With r2SCAN+U, we obtain for Rb2LiNpCl6 (C2/m) a principal component of the electric field gradient at the rubidium site of -1.26 ×10²¹ V/m², an asymmetry parameter of the electric field gradient at Rb of 0.30, a modulus of the rubidium nuclear quadrupole coupling e²Qq/h of 4.06 MHz, a highest Rb NQR frequency of 2.06 MHz, a principal component of the electric field gradient at the lithium site of 0.013 ×10²¹ V/m² and an asymmetry parameter of the electric field gradient at Li of 0.91.
Calculations on CsUO3F (P21/m) with r2SCAN meta-GGA yield a principal component of the electric field gradient at the fluorine site of -4.31 ×10²¹ V/m² and an asymmetry parameter of the electric field gradient at F of 0.75.
With r2SCAN meta-GGA, we obtain for YTa2Si2 (I4/mmm) a principal component of the electric field gradient at the silicon site of 1.18 ×10²¹ V/m² and an asymmetry parameter of the electric field gradient at Si of 0.00.
Calculations on NiCr3(OH)6Cl2 (R-3m) with r2SCAN+U yield a principal component of the electric field gradient at the nickel site of -0.60 ×10²¹ V/m², an asymmetry parameter of the electric field gradient at Ni of 0.00, a modulus of the nickel nuclear quadrupole coupling e²Qq/h of 2.34 MHz, a highest Ni NQR frequency of 1.17 MHz, a principal component of the electric field gradient at the chromium site of 1.72 ×10²¹ V/m² and an asymmetry parameter of the electric field gradient at Cr of 0.25.
With r2SCAN meta-GGA, we obtain for Sc4AgAu3 (R-3m) a principal component of the electric field gradient at the silver site of -1.65 ×10²¹ V/m² and an asymmetry parameter of the electric field gradient at Ag of 0.00.
With r2SCAN meta-GGA, we obtain for Fe6ZnInN2 (R-3m) a principal component of the electric field gradient at the zinc site of 0.09 ×10²¹ V/m², an asymmetry parameter of the electric field gradient at Zn of 0.00, a modulus of the zinc nuclear quadrupole coupling e²Qq/h of 0.278 MHz, a highest Zn NQR frequency of 0.083 MHz, a principal component of the electric field gradient at the indium site of 1.44 ×10²¹ V/m² and an asymmetry parameter of the electric field gradient at In of 0.00.
Calculations on La3Mg2Pd4 (C2/m) with r2SCAN meta-GGA yield a principal component of the electric field gradient at the magnesium site of -0.75 ×10²¹ V/m², an asymmetry parameter of the electric field gradient at Mg of 0.55, a modulus of the magnesium nuclear quadrupole coupling e²Qq/h of 3.60 MHz and a highest Mg NQR frequency of 1.03 MHz.
Calculations on Rb6Au2S (Pnnm) with r2SCAN meta-GGA yield a principal component of the electric field gradient at the sulfur site of 0.78 ×10²¹ V/m², an asymmetry parameter of the electric field gradient at S of 0.20, a modulus of the sulfur nuclear quadrupole coupling e²Qq/h of 1.30 MHz and a highest S NQR frequency of 0.655 MHz.